Simulation summary

[r²SCAN] GdCoGa5 in P4/mmm: incompressibility = 94 GPa
[r²SCAN] orthorhombic Ti3 Zr1 in Pmmn, no. 59: incompressibility = 109 GPa
[r²SCAN] Zr6CON in P42nm: incompressibility = 173 GPa
[GGA-PBEsol] Tm3Pd8Sb4 in Fm-3m: incompressibility = 137 GPa
[GGA-PBEsol] tetragonal O1 Ti2 in P42/mnm, no. 136, in the Zr2O lattice: incompressibility = 34 GPa
[PET-OMAD-S (machine-learned potential)] tetragonal Cd1 Mg4 S5 in I-4m2, no. 119: incompressibility = 57 GPa
[r²SCAN] tetragonal Al2 Cu1 Ir2 Pd1 Ti2 in P-4m2, no. 115: incompressibility = 202 GPa
[Hartree-Fock] tetragonal As2 Lu1 O8 Sc1 in I-4, no. 82: incompressibility = 174 GPa
[r²SCAN] hexagonal B1 Mg2 N3 Zn1 in P63/mmc, no. 194: incompressibility = 119 GPa
[r²SCAN] hexagonal Al1 Gd3 S7 Zn1 in P63, no. 173: incompressibility = 57 GPa
[r2SCAN+U] rhombohedral O7 V3 in R3m, no. 160: incompressibility = 19 GPa
[r2SCAN+rVV10] orthorhombic Cu1 K2 Se4 Ta1 in Fddd, no. 70: incompressibility = 23 GPa
[r²SCAN] SrRu2Al2B in P4/mmm: incompressibility = 114 GPa
[r2SCAN+U] triclinic Mn3 Na2 O7 in P-1, no. 2: incompressibility = 92 GPa
[r²SCAN] tetragonal Ge2 Ir1 La1 Ru1 in I-4m2, no. 119: incompressibility = 135 GPa
[MACE-MPA-0 (machine-learned potential)] tetragonal Cr1 Ir6 Ta1 in P4/mmm, no. 123: incompressibility = 354 GPa
[r²SCAN] orthorhombic Ba1 Se3 Zr1 in Pnma, no. 62: incompressibility = 63 GPa
[r²SCAN] Zr3RhO in Cmcm: incompressibility = 167 GPa
[r²SCAN] monoclinic As4 La2 Sc1 Zr1 in P2/m, no. 10: incompressibility = 87 GPa
[r²SCAN] FeRuSb4 in P2/m: incompressibility = 92 GPa
[r²SCAN] InRh4Se8 in F-43m: incompressibility = 65 GPa
[r²SCAN] cubic Ir1 Sb1 Ta6 in Pm-3, no. 200: incompressibility = 223 GPa
[r²SCAN] hexagonal Al3 Ni2 Tm1 in P6/mmm, no. 191: incompressibility = 127 GPa
[r2SCAN+U] trigonal Hf1 Mo1 O6 Ta1 in P-31c, no. 163: incompressibility = 189 GPa
[r²SCAN] tetragonal Al1 Ta2 in I41/amd, no. 141: incompressibility = 180 GPa
[r²SCAN] orthorhombic Ba4 Ir3 O10 in Cmce, no. 64: incompressibility = 108 GPa
[r2SCAN+U] NiTeO3 in R-3: incompressibility = 29 GPa
[PET-OMat-S (machine-learned potential)] tetragonal Al1 Hf1 In1 Ti1 in P4mm, no. 99: incompressibility = 99 GPa
[MACE-MPA-0 (machine-learned potential)] tetragonal As4 Be1 Ge2 Mg1 in I-4, no. 82: incompressibility = 65 GPa
[r²SCAN] FeNi9Si2 in P4/mmm: incompressibility = 229 GPa
[r²SCAN] orthorhombic Mo2 Nb1 W5 in Cmmm, no. 65, in the Ta2NbW5 lattice: incompressibility = 255 GPa
[MACE-MPA-0 (machine-learned potential)] monoclinic Ba2 Mg1 S2 Se2 Sr1 in P2/m, no. 10, superlattice with 2/2 periodicity: incompressibility = 45 GPa